Simulation summary

We ran r2SCAN on Ti5GaSi2 (I4/mcm) and found that its bulk modulus B is 130 GPa.